Simulation summary

compound  space group  method  total magnetic moment [μB/formula unit]
Rh3Y4  #220  DFT (r2SCAN)  0.00
LiO4SiY  #14  hybrid DFT (HSE06)  0.00